Simulation summary

We ran DFT-PBE on lutetium cadmium germanide (LuCdGe) (No. 186) (remark: doubtful: it includes the strain energy of another functional's geometry) and found that its formation energy is -0.3 eV atom⁻¹. We ran r2SCAN+rVV10 on calcium zinc arsenide (CaZn2As2) (No. 164) and found that its formation energy is -0.8 eV atom⁻¹. We ran HSEsol on ordered LiIn0.5Ga0.5S2 (No. 82) and found that its formation energy is -1.1 eV atom⁻¹. We ran DFT-PBE on calcium lanthanum carbide (Ca5La2C) (No. 194) and found that its formation energy is 0.0 eV atom⁻¹. When CdCl2-type CdBr2 is calculated with PBE+D3, the formation energy is -1.1 eV atom⁻¹. As measured, it has a formation enthalpy of -314.4 kJ/mol (293 K). When lutetium copper germanide (Lu3Cu4Ge4) (No. 71) is calculated with DFT-r2SCAN, the formation energy is -0.6 eV atom⁻¹. We ran DFT-r2SCAN on KCu3Cd(CN)6 (P312) and found that its formation energy is 0.1 eV atom⁻¹. We ran r2SCAN+rVV10 on GeSbI2 (P-3m1) and found that its formation energy is -0.2 eV atom⁻¹. When PbZnTe2 (P-4m2) is calculated with DFT-PBEsol, the formation energy is -0.2 eV atom⁻¹. When BaLuCu4 intermetallic (No. 191) is calculated with DFT-r2SCAN, the formation energy is -0.1 eV atom⁻¹. When KSr2GdTe4 (I4/mmm) is calculated with r2SCAN+rVV10, the formation energy is -1.8 eV atom⁻¹. When hafnium bromide (HfBr3) (No. 193) is calculated with rVV10, the formation energy is -1.3 eV atom⁻¹. We ran DFT-r2SCAN on zirconium niobium aluminum carbide (ZrNbAlC) (No. 187) and found that its formation energy is -0.7 eV atom⁻¹. We ran r2SCAN+rVV10 on lanthanum tin antimonide (La3SnSb) (No. 65) and found that its formation energy is -1.1 eV atom⁻¹. We ran DFT-r2SCAN on potassium lithium tungsten oxide (KLiWO4) (No. 173) and found that its formation energy is -2.4 eV atom⁻¹. We ran DFT-PBEsol on LiPdH2 (P4/mmm) and found that its formation energy is -0.4 eV atom⁻¹.